Simulation summary

Task: estimate the r2SCAN+rVV10 result for the (101) surface of chalcopyrite AgGaSe2 (I-42d) (ending in Ag over Se, from the bulk band edges).
Answer: VBM depth below vacuum 5.45 eV

Q: What does r2SCAN+U+rVV10 give for cesium titanium bromide (CsTiBr3) (C2/m, #12)?
A: The maximum sphere-projected spin moment is 1.67 μ_B.

Q: What does r2SCAN give for SnMnCu2SeS3 (Cm, #8)?
A: The maximum sphere-projected spin moment is 4.16 μ_B.

Q: What does r2SCAN give for Y3FeAg (P21/m)?
A: The NN Fe–Fe separation is 2.39 Å, the minimum yttrium–iron bond distance d_min is 2.92 Å and the minimum yttrium–silver bond distance d_min is 2.98 Å.

Q: What does r2SCAN+rVV10 give for C12H7Cl3 (P-1)?
A: The distance to the convex hull is 193 meV atom⁻¹, the crystal binding energy relative to isolated atoms is 5.17 eV/atom and the theoretical density is 1.67 g/cm3.

Task: estimate the r2SCAN result for V2Ba2Te2O11 (P2_1/m, #11).
Answer: frequency of the strongest IR mode 593 cm-1, maximum IR mode intensity 1734 km/mol, total infrared absorption intensity 12950 km/mol and largest ω_LO among the polar modes 993 cm-1

Q: What does r2SCAN give for Zn3Ag2SiAs4 (P-1, #2)?
A: The theoretical density is 5.96 g/cm3, the formation energy with respect to competing phases is 74 meV atom⁻¹, the crystal binding energy relative to isolated atoms is 2.76 eV/atom and the total DOS at the Fermi energy is 0.23 per eV per atom.

Q: What does r2SCAN give for lanthanum copper sulfide (La5CuS8) (I-4, #82)?
A: The electron band mass is 0.93 m_0.

Q: What does r2SCAN+rVV10 give for the Eu-Mg-Bi compound EuMg2Bi2 (P-3m1, #164)?
A: The ⟨ω_ph⟩ is 127 cm-1, the Θ_D from the first moment of the phonon DOS is 244 K, the largest phonon DOS gap is 70 cm-1, the zero-point energy is 23.6 meV atom⁻¹ and the mass-specific isochoric heat capacity at 298 K is 0.194 kJ/(kg K).

Q: What does r2SCAN+U give for lanthanum scandium vanadium oxide (La2ScVO6) (P2_1/c, #14)?
A: The √⟨u²⟩ per Cartesian component for La at 298 K is 0.072 Å, the √⟨u²⟩ per Cartesian component for Sc at 298 K is 0.061 Å, the √⟨u²⟩ per Cartesian component for V at 298 K is 0.057 Å and the √⟨u²⟩ per Cartesian component for O at 298 K is 0.083 Å.

Task: estimate the HSE06 result for a (100)-oriented surface of barium yttrium copper sulfide (BaYCuS3) (Cmcm, #63) (outermost layer BaYCuS3, subsurface BaYCuS3, from the bulk band edges).
Answer: surface electron affinity (EA) 2.57 eV

Task: estimate the PBEsol result for Zn2HgS2Te (Cm).
Answer: lowest Γ-point phonon frequency excluding acoustic modes (imaginary reported as negative) 36.09 cm-1